When CrTiF6 (space group C2/m, No. 12) is calculated with r²SCAN+U, the mean Bader basin volume (Cr) is 7.5 Å³, the mean Bader basin volume (Ti) is 8.0 Å³ and the mean Bader basin volume (F) is 14.7 Å³.
We ran r2SCAN on Rh6Al5Si (space group Immm, No. 71) and found that its mean Bader basin volume (Rh) is 20.3 Å³, its mean Bader basin volume (Al) is 5.0 Å³ and its mean Bader basin volume (Si) is 10.6 Å³.
We ran r2SCAN on Ba2Pd2Ga (space group C2/c, No. 15) and found that its mean Bader basin volume (Ba) is 27.7 Å³, its mean Bader basin volume (Pd) is 26.5 Å³ and its mean Bader basin volume (Ga) is 24.2 Å³.
When barium aluminum borate difluoride (BaAl(BO3)F2) (space group P-62c, No. 190) is calculated with r2SCAN, the mean Bader basin volume (Ba) is 22.7 Å³, the mean Bader basin volume (Al) is 3.3 Å³, the mean Bader basin volume (B) is 1.4 Å³, the mean Bader basin volume (O) is 14.2 Å³ and the mean Bader basin volume (F) is 13.4 Å³.
When Fr3NaBr4 (space group Cmmm) is calculated with r²SCAN+rVV10, the mean Bader basin volume (Fr) is 45.2 Å³, the mean Bader basin volume (Na) is 11.9 Å³ and the mean Bader basin volume (Br) is 48.8 Å³.
When Sr2RhAuC (space group P4/mmm, No. 123) is calculated with r2SCAN, the mean Bader basin volume (Sr) is 18.9 Å³, the mean Bader basin volume (Rh) is 26.5 Å³, the mean Bader basin volume (Au) is 36.2 Å³ and the mean Bader basin volume (C) is 14.7 Å³.
When TaNiSi (space group P21/m, No. 11) is calculated with r2SCAN, the mean Bader basin volume (Ta) is 13.8 Å³, the mean Bader basin volume (Ni) is 12.2 Å³ and the mean Bader basin volume (Si) is 13.9 Å³.
When CaRh3GaGe (space group P-6m2, No. 187) is calculated with r2SCAN, the mean Bader basin volume (Ca) is 13.9 Å³, the mean Bader basin volume (Rh) is 20.2 Å³, the mean Bader basin volume (Ga) is 13.3 Å³ and the mean Bader basin volume (Ge) is 14.7 Å³.
We ran r2SCAN on ZrCo3B (space group Pm-3m, No. 221) and found that its mean Bader basin volume (Zr) is 12.7 Å³, its mean Bader basin volume (Co) is 12.5 Å³ and its mean Bader basin volume (B) is 7.5 Å³.
When PuTa4O11 (space group P6322, No. 182) is calculated with r²SCAN+U, the mean Bader basin volume (Pu) is 19.7 Å³, the mean Bader basin volume (Ta) is 9.2 Å³ and the mean Bader basin volume (O) is 13.3 Å³.
When aluminium monotelluride (AlTe) (space group C2/m, No. 12) is calculated with r²SCAN+rVV10, the mean Bader basin volume (Al) is 11.8 Å³ and the mean Bader basin volume (Te) is 51.9 Å³.
When BiRh3O6 (space group Cmmm, No. 65) is calculated with r2SCAN, the mean Bader basin volume (Bi) is 15.8 Å³, the mean Bader basin volume (Rh) is 13.3 Å³ and the mean Bader basin volume (O) is 10.3 Å³.
When BaYF5 (space group P21/m, No. 11) is calculated with r2SCAN, the mean Bader basin volume (Ba) is 23.3 Å³, the mean Bader basin volume (Y) is 12.3 Å³ and the mean Bader basin volume (F) is 15.6 Å³.
We ran r2SCAN on Pt5Au (space group P4/mmm, No. 123) and found that its mean Bader basin volume (Pt) is 15.6 Å³ and its mean Bader basin volume (Au) is 16.2 Å³.
We ran r2SCAN on LaPd2Au (space group R-3m) and found that its mean Bader basin volume (La) is 21.2 Å³, its mean Bader basin volume (Pd) is 20.3 Å³ and its mean Bader basin volume (Au) is 23.3 Å³.
We ran r²SCAN+rVV10 on Fr3Cd2Cl7 (space group I4/mmm, No. 139) and found that its mean Bader basin volume (Fr) is 41.5 Å³, its mean Bader basin volume (Cd) is 15.6 Å³ and its mean Bader basin volume (Cl) is 31.0 Å³.